Computed values

## θ-Al2O3 (space group C2/m), defect pair of F at the O position and F at the O position (FO–FO)
HSE results
remark: shallow levels aren't counted
maximum stable defect charge q: 2 e
minimum stable defect charge q: -2 e

## MoIr2 (space group Cmcm)
MACE-MPA-0 (machine-learned potential) results
lowest zone-center optical phonon frequency (negative if imaginary): 90.46 cm^-1

## Ti5CrGa2 (space group P-4m2)
r²SCAN results
stiffness coefficient c11: 209 GPa
stiffness coefficient c12: 74.8 GPa
stiffness coefficient c13: 59.4 GPa
stiffness coefficient c33: 230 GPa
stiffness coefficient c44: 60.1 GPa
stiffness coefficient c66: 59.7 GPa

## SrPdGa2Ge (space group Imm2)
r²SCAN results
dNN(Pd–Ga): 2.56 angstrom
dNN(Ga–Ge): 2.57 angstrom
dNN(Sr–Ge): 3.29 angstrom

## Co6Ir (space group P-3m1)
r²SCAN results
ρ_calc: 11.37 g/cm^3
cohesion energy: 5.05 eV/atom
electronic density of states at the Fermi level N(EF): 0.76 per eV per atom

## scheelite-type ZrGeO4
optB86b-vdW results
orientation-averaged shear modulus G: 90.7 GPa
orientation-averaged Young's modulus: 239 GPa
orientation-averaged Poisson's ratio: 0.316
elastic constant C11: 396 GPa
elastic constant C12: 170 GPa
elastic constant C13: 132 GPa

## BaAg2SiTe2S2 (space group Fmm2)
r2SCAN+rVV10 results
ρ_calc: 5.40 g/cm^3

## Rh2ZnB (space group Cmcm)
r²SCAN results
stiffness coefficient c44: 106 GPa
stiffness coefficient c55: 78.3 GPa
stiffness coefficient c66: 100 GPa

## (131) Ti3AlO surface (space group Cmcm)
r²SCAN results
γ_surf: 2.02 J m⁻²

## Ba8SrSb6 (space group R-3)
r2SCAN+rVV10 results
Ba RMS displacement per axis at 298 K: 0.135 angstrom
Sr RMS displacement per axis at 298 K: 0.154 angstrom
Sb RMS displacement per axis at 298 K: 0.120 angstrom

## Er3Cu3Sb4 (space group I-43d)
r²SCAN results
vibrational contribution to the free energy at 50 K: 22 meV atom⁻¹
vibrational contribution to the free energy at 100 K: 17 meV atom⁻¹
vibrational contribution to the free energy at 200 K: -7 meV atom⁻¹
vibrational contribution to the free energy at 298 K: -43 meV atom⁻¹
vibrational contribution to the free energy at 600 K: -198 meV atom⁻¹
vibrational contribution to the free energy at 1000 K: -463 meV atom⁻¹

## CsRb4CuP2 (space group P63/mmc)
r2SCAN+rVV10 results
ΔE_hull: 0.0 meV atom⁻¹
cohesion energy: 2.29 eV/atom
ρ_calc: 3.55 g/cm^3

## ThWO4(TeO3) (space group P21/c)
r²SCAN results
electron occupation of the 5s subshell per tellurium atom: 1.4
DOS-weighted average of E − E_VBM over occupied Te 5s states: -8.05 eV
electron occupation of the 5p subshell per tellurium atom: 1.8
DOS-weighted average of E − E_VBM over occupied Te 5p states: -4.15 eV
electron occupation of the 2p subshell per oxygen atom: 4.8
DOS-weighted average of E − E_VBM over occupied O 2p states: -2.46 eV

## Sr3AuAl3Ge2 (space group P-62m)
r²SCAN results
Sr-site Vzz: 2.15 ×10²¹ V/m²
EFG asymmetry parameter η at the Sr site: 0.46
absolute value of eQV_zz/h at the strontium nucleus: 15.8 MHz
highest-frequency Sr NQR line: 2.59 MHz
Al-site Vzz: -1.27 ×10²¹ V/m²
EFG asymmetry parameter η at the Al site: 0.34

## LiH2As3O9 (space group P21/c)
r²SCAN results
electron DOS effective mass: 0.60 m_0
300 K effective density of conduction-band states NC: 1.2e+19 cm⁻³
energy separation to the next conduction band: 1.09 eV
mh*: 15 m_0
valence-band density-of-states effective mass: 11 m_0
VB effective density of states at 300 K: 8.7e+20 cm⁻³

## Ca2AlSn2 (space group C2/m), 119Sn Mössbauer spectrum
r²SCAN results
⟨δ⟩ relative to CaSnO3 or SnO2: 1.98 mm/s